Simulation summary

Compound	Symmetry	Method	Remark	Magnetic moment per formula unit [μB]
Sr16Ge7O28(PO4)	No. 1	r2SCANh	-	0.00
Co4V2Si3Ge	Amm2	DFT-r2SCAN	another spin order may be lower	5.41
LuAgSn2	No. 123	DFT-r2SCAN	-	0.00
Co3PtCu	R3m	EV93	another spin order may be lower	5.45
β-potassium silanide	No. 62	DFT-PBE	-	0.00
LiMn2F6	No. 150	DFT-r2SCAN	-	9.0
HfZrMn3Ge4	No. 42	DFT-r2SCAN	another spin order may be lower	5.75
BaZn(BF4)F3	P21/m	r2SCAN+rVV10	-	0.00
CdBeO2	No. 122	r2SCANh	-	0.00
NiIr4	No. 87	DFT-r2SCAN	-	1.21
BaSn2Te2Se	I4/mmm	r2SCAN+rVV10	-	0.00
NaCl-type thulium nitride	-	DFT-r2SCAN	4f moments left out	0.00
Fe2RbSe2	No. 139	SOGGA	another spin order may be lower	5.79
NdAgSn	No. 186	r2SCAN+rVV10	4f moments left out	0.00
SrCa7V8O16	C2	DFT-r2SCAN	-	0.00
MnCu2Sb	No. 225	LDA (VWN)	another spin order may be lower	3.81
UFe2Ge2	No. 139	rVV10	-	1.36
monoclinic Nb6C5	-	DFT-r2SCAN	-	0.00
Y2BeSi2	No. 12	DFT-r2SCAN	-	0.78
NaPH2S4	Fdd2	r2SCAN+rVV10	-	0.00
LaZn3As3	No. 194	DFT-r2SCAN	-	0.00
tulameenite (FePt2Cu)	-	LDA (VWN)	other calculations of this phase find no net moment	3.44
NiCoMoS4	Pm	r2SCAN+rVV10	the magnetic order is undecided	0.58
In2CrTiF8	No. 2	r2SCAN+U+rVV10	-	0.00